Computed values

Calculations on orthorhombic La$_3$Zn$_2$Si$_3$ (Cmcm) with r2SCAN yield a resistivity times mean free path along worst axis of 35.8 ×10⁻¹⁶ Ω m². Calculations on the rhombohedral Ba$_2$SrWO$_6$(11$\bar{2}$0) surface (R$\bar{3}$) with r2SCAN yield a surface energy of 0.97 J/m2. Calculations on CB electrons in orthorhombic CuGeON (Pmc2$_1$) with r²SCAN + SOC yield a Seebeck coefficient at 600 K (doping 1e+18 per cm³) of -502 μV/K, a Seebeck coefficient at 600 K (doping 1e+19 per cm³) of -306 μV/K and a Seebeck coefficient at 600 K (doping 1e+20 per cm³) of -131 μV/K. Calculations on orthorhombic CaMn$_2$O$_4$ (Pbcm) with Meep, on r²SCAN with the gap of HSE06 yield a wire-grid extinction ratio at 248 nm of 13.1 dB and a wire-grid transmittance at 248 nm of 64 %. Calculations on tetragonal Ti$_2$MnNiPt$_2$Ga$_2$ (P$\bar{4}$m2) with r2SCAN yield a field gradient Vzz (Ti) of -1.53 ×10²¹ V/m², a quadrupole coupling size (Ti) of 9.15 MHz, a highest NQR line (Ti) of 1.96 MHz and a field gradient Vzz (Mn) of 0.96 ×10²¹ V/m². Calculations on monoclinic GaBiSe (P2$_1$/m) with HSE06+D3(BJ) yield a bulk modulus of 26 GPa. Calculations on orthorhombic K$_2$TiTeSe$_2$ (Cmcm) with r²SCAN+rVV10 yield an electrons per atom (filled shells, Te 5p) of 4.8, a band centre from the valence band top (filled shells, Te 5p) of -1.45 eV, an electrons per atom (filled shells, Se 4p) of 4.8 and a band centre from the valence band top (filled shells, Se 4p) of -2.44 eV. Calculations on titanium trialuminide/InGaP$_2$(110) with r2SCAN yield an interface energy of 0.57 J/m². With r²SCAN+SOC, we obtain for rhombohedral Au$_2$SnSb (R3m) a density of states within about 0.2 eV of the Fermi level of 0.442 states/eV per atom and a mean Fermi velocity of 9.482 10⁵ m/s. With r2SCAN, we obtain for monoclinic ordered PbZr$_{0.6}$Ti$_{0.4}$O$_3$ (Cm) a calculated least direct gap slope with log volume of 1.86 eV and a hydrostatic bulk modulus of 114 GPa. Calculations on tetragonal ordered FeGe$_{0.5}$Si$_{0.5}$ (P4/mmm) with r2SCAN yield a permittivity at 633 nm (ε1) of 9.6 and a permittivity at 633 nm (ε2) of 27. With r2SCAN, we obtain for SrGeS2 (Pmc21) (at 300 K) a lattice thermal conductivity of 2.3 W/(m K), an isotopically pure lattice thermal conductivity of 2.3 W/(m K), a lattice thermal conductivity in 100 nm grains of 1.8 W/(m K), a lattice thermal diffusivity of 1.4 mm²/s, an isochoric heat capacity of 1.65 MJ/(m³ K) and a heat capacity weighted anharmonic linewidth percent of frequency of 3.5. Calculations on orthorhombic ordered Hf$_{0.25}$Zr$_{0.5}$Ti$_{0.25}$N (Pmm2) with PBEsol yield a density of states within about 0.2 eV of the Fermi level of 0.282 states/eV per atom, a shear modulus (Hill average) of 155.2 GPa, a Young's modulus (Hill average) of 390.8 GPa, a Poisson's ratio (Hill average) of 0.259, a longitudinal speed of sound in a polycrystal of 7.410 km/s and a transverse speed of sound in a polycrystal of 4.227 km/s. With r²SCAN+rVV10, we obtain for the tetragonal Sc$_2$Au$_2$Tl(110) surface (P4/mbm) a surface energy of 1.49 J/m2. Measurements on Y2O3 (Ia-3) find a formation enthalpy of -1905.3 kJ/mol (298 K). With revTPSS, we obtain for cubic Y2O3 (Ia-3) a formation energy of -3.62 eV/atom. Calculations on monoclinic SrSe$_3$ (Pc) with HSE06 yield a calculated least direct gap of 1.31 eV. Calculations on monolayer SnSe on Td-MoTe2 with r²SCAN+rVV10 with HSE06 band edges (remark: this method failed a lab check: a barrier's change between two contacts, against spectra) yield an electron barrier of 1.361 eV and a hole barrier of 0.184 eV. Calculations on a film of orthorhombic Sr$_2$In$_2$O$_5$(100) on tetragonal germanium dioxide (110) with r²SCAN+rVV10 with HSE06 band edges yield a valence offset (film less substrate) of 3.13 eV and a conduction offset (film less substrate) of 1.68 eV. Calculations on Fe2Co7Pt3 (Cm) (-1% biaxial strain in the (001) plane) with EAM (force field) yield an energy relative to the unstrained cell of 2.386 meV/atom and a mean in-plane stress, positive in tension of -3.275 GPa. With PBEsol, we obtain for the tetragonal SmScSi(100) surface (I4/mmm) (4.2 Å film) a mean distance to the nearest neighbour of 2.746 Å, a distance between the film's outermost nuclei of 3.083 Å and a shortest distance between two atoms of 2.595 Å. With r²SCAN+rVV10, we obtain for C10H14CoN4O8 (P-1) a Curie Weiss temperature of -0.98 K. Calculations on 56.2Ta$_2$O$_5$–43.8SiO$_2$ glass (mol%) with r²SCAN+rVV10 (remark: a learned potential made the glass; this method failed its lab check; its conductivities tend to be low) yield a Allen-Feldman thermal conductivity at 300 K of 0.603 W/(m K) and a thermal diffusivity at 300 K of 0.304 mm²/s. With HSE06, we obtain for substitutional As on the Pd site (AsPd) in tetragonal TiPd$_2$ (I4/mmm) (1 in 18) a substitution energy of -0.69 eV. With r2SCAN, we obtain for the Mössbauer hyperfine parameters of 119Sn in tetragonal Ca$_2$Pt$_4$Ga$_3$Sn (P$\bar{4}$m2) an isomer shift against CaSnO3 or SnO2 (Sn) of 1.61 mm/s, a quadrupole splitting (Sn) of 0.83 mm/s, a field gradient Vzz (Sn) of -10.0 ×10²¹ V/m² and a field gradient's asymmetry (Sn) of 0.00.